Simulation summary

- MoSr4O6 in No. 167: harmonic phonons (r²SCAN, with PBEsol+U's Born charges) r2SCAN-calculated energy of zero-point motion 49.8 meV atom⁻¹, max. phonon freq. (r2SCAN) 600 1/cm, lowest cell-doubling phonon frequency (r2SCAN, negative if imaginary) 55 1/cm, upper edge divided by lower edge of the lowest-frequency gap in the r2SCAN phonon spectrum (set to 1 without a gap) 1, harmonic ρc_v(298 K) from r2SCAN 2.332 MJ/(m³·K)